According to HSE06 hybrid DFT, K1 N2 Nb1 [I$\bar{4}$2d] has a total magnetic moment of 0.00 μB per formula unit.